Simulation summary

r²SCAN gives Sc5Ir2Ga5 (#71) a N(E_F) with SOC of 0.60 per eV per atom.
r²SCAN predicts that the (100) surface plane of InAlP2 (#115) (terminated by InP over AlP, from the bulk band edges) has a surface ionization potential (IP) of 5.50 eV.